Simulation summary

Within GGA-PBE, CsScW2O8 in P-3m1 is found to have a volume of the conventional unit cell of 254.5 Å³ and a number of atoms in the cell of 12. Within r²SCAN, α-PbO2-type SnO2 in Pbcn is found to have a volume of the unit cell of 143.1 Å³, a number of atoms in the cell of 12 and a volume per atom of 11.92 Å³. Within r²SCAN, CsLuMgTe3 in No. 63 is found to have a unit cell volume of 899.0 Å³, a number of formula units Z of 4 and a volume per atom of 37.46 Å³. Within GGA-PBEsol, CaRu2GeAs in No. 107 is found to have a cell volume V (Z = 2) of 176.4 Å³ and a volume per atom of 17.64 Å³. Ir2RhCoAl4 in No. 123 was studied in SevenNet-l3i5 (machine-learned potential), where its volume of the unit cell (Z = 1) equals 106.0 Å³. MgZn7O8 in No. 156 was studied in r²SCAN, where its cell volume V equals 188.9 Å³ and its number of formula units Z equals 1. Within r²SCAN, Er7Au2Po2 in No. 44 is found to have a unit cell volume (Z = 2) of 614.7 Å³. Within r²SCAN, Sc3AlN2 in No. 194 is found to have a unit cell volume of 174.4 Å³ and a number of formula units Z of 2. Within BLYP, ZrRu6Si6 in No. 191 is found to have a unit-cell volume (Z = 1) of 200.1 Å³. K4P3 in No. 63 was studied in GGA-PBE, where its unit cell volume equals 867.5 Å³, its number of atoms in the cell equals 28 and its volume per atom equals 30.98 Å³. Within PBE+U, SrHoNi2O5 in P4/mmm is found to have a unit cell volume (Z = 1) of 110.7 Å³. Within GFN1-xTB (tight binding), Ga5P2As2Sb in No. 119 is found to have a unit cell volume of 485.3 Å³ and a number of atoms in the cell of 20. Rb2TlGaSe6 in No. 8 was studied in PET-OMat-S (machine-learned potential) (remark: doubtful: it relaxed to a cell whose proportions differ from the given one's by over 8%), where its cell volume V (20 atoms) equals 680.0 Å³. Mg2PbSiP4 in No. 82 was studied in r²SCAN, where its unit cell volume equals 377.0 Å³, its number of atoms in the cell equals 16 and its volume per atom equals 23.56 Å³. Ni3V2O8 in No. 212 was studied in r²SCAN+U, where its unit cell volume equals 558.5 Å³, its number of formula units Z equals 4 and its volume per atom equals 10.74 Å³. Within r²SCAN, B3As2Sb in No. 44 is found to have a volume of the conventional unit cell of 180.8 Å³ and a number of atoms in the cell of 12. KTlAg4Nb2S8 in Pm was studied in r²SCAN (remark: doubtful: it relaxed to a cell whose proportions differ from the given one's by over 8%), where its volume of the unit cell equals 450.8 Å³, its number of atoms in the cell equals 16 and its volume per atom equals 28.18 Å³. Cr5B3 in No. 140 was studied in r²SCAN-L, where its cell volume V (32 atoms) equals 291.5 Å³ and its volume per atom equals 9.110 Å³. TiVMo2N4 in No. 156 was studied in MACE-MPA-0 (machine-learned potential), where its unit cell volume equals 77.50 Å³ and its number of formula units Z equals 1. Within SevenNet-l3i5 (machine-learned potential), orthorhombic Co2Si is found to have a unit-cell volume (12 atoms) of 127.9 Å³ and a volume per atom of 10.66 Å³. Within MS-B86bl, HfCo2Au in No. 123 is found to have a cell volume V of 55.91 Å³ and a number of formula units Z of 1. Within r²SCAN, MnCo2Ni9 in No. 123 is found to have a cell volume of 130.0 Å³ and a number of formula units Z of 1. Pt3Cu in No. 139 was studied in GGA-PBEsol, where its unit cell volume equals 113.7 Å³, its number of formula units Z equals 2 and its volume per atom equals 14.21 Å³. Os2Si in No. 63 was studied in r²SCAN, where its cell volume equals 158.4 Å³, its number of formula units Z equals 4 and its volume per atom equals 13.20 Å³. rhombohedral CsGeCl3 in R3m was studied in optB88-vdW, where its cell volume V (hexagonal axes, Z = 3) equals 466.4 Å³ and its volume per atom equals 31.09 Å³. Within HISS, TaNb5 in Cmmm is found to have a volume of the unit cell (12 atoms) of 215.3 Å³ and a volume per atom of 17.94 Å³. ZnTe4Cl4 in No. 82 was studied in r²SCAN+D4, where its unit-cell volume equals 585.9 Å³ and its number of atoms in the cell equals 18. Within DFT-LDA, HfPtSi in F-43m is found to have a unit-cell volume (Z = 4) of 216.9 Å³ and a volume per atom of 18.07 Å³. La3Ir4 in No. 148 was studied in r²SCAN, where its unit cell volume (hexagonal axes, 42 atoms) equals 967.3 Å³ and its volume per atom equals 23.03 Å³. Within EAM (force field), NiCu3 in Cmmm is found to have a unit-cell volume of 92.84 Å³ and a number of atoms in the cell of 8. Within GGA-PBEsol, Sc3SbAs in No. 129 is found to have a unit cell volume of 212.8 Å³, a number of formula units Z of 2 and a volume per atom of 21.28 Å³. ScHfRuPt in No. 216 was studied in r²SCAN, where its unit cell volume (Z = 4) equals 275.5 Å³.